Simulation summary

CoMnS₃ in P2₁/m, monoclinic was studied in PBEsol (remark: another spin order may be lower), where its magnetic moment equals 2.31 μB per formula unit.